At the r2SCAN+rVV10 level, a-SiN0.111 (mass density 2.456 g cm⁻³) (remark: a learned potential made the glass) shows a modulus of elasticity of 127 GPa, a mean coordination of 3.88, an average distance between bonded atoms of 2.258 angstrom, an E_form of 0.0915 eV/atom and a pressure P of 1.3 GPa.
According to r²SCAN, Al6PdSc2 in P-3m1, No. 164 has a real part of the relative permittivity at 633 nm of -3.6 and an optical dielectric constant (imaginary part, 633 nm) of 23.
According to BLYP, zinc-blende BP in F-43m, No. 216 (+1% uniaxial strain along [110]) has a frequency of the lowest Γ-point optical mode (negative values denote imaginary frequencies) of 760.5 cm^-1, a mean electronic dielectric constant ε∞ of 8.824 and a long-wavelength index of refraction (isotropic average) of 2.971. Experiment gives unstrained BP (F-43m) a refractive index of 3.3 (at 496 nm, 298 K, Brewster angle). Experiment gives unstrained BP (zinc-blende, F-43m) an electronic permittivity of 8.2.
At the r2SCAN+rVV10 shifted to the HSE06 gap level, Rb2PuI4Cl2 in P-1 shows a theoretical energy difference ΔE (absorption onset minus band gap) of 0.24 eV, a linear absorption coefficient (direct transitions, 589 nm) of 7.0 per μm and a limiting efficiency of a 0.5-micrometre-thick solar cell based on the direct absorption spectrum of 24.5 %.
According to r²SCAN, LaCo2Ga in R-3m has an electronic density of states at the Fermi level N(EF) of 0.46 per eV per atom.
At the r2SCAN+rVV10 level, ZrAgBr6 in C2/m, No. 12 shows an E above hull of 37 meV per atom, an E_coh of 3.32 eV/atom and a mass per unit volume of 4.73 g/cc.
At the r2SCAN+U level, CrCaF4 in I4/mcm, No. 140 (at 600 K) shows a κL along a in a single 100 nm grain of 2.1 W/m-K, a grain-interior phonon thermal conductivity parallel to b at 100 nm grain size of 2.1 W/m-K and a c-axis lattice thermal conductivity of a single 100 nm grain of 2.4 W/m-K.
At the rVV10 level, C5FeS5 in C2/c, No. 15 shows a mean atomic volume of 22 Å^3/atom.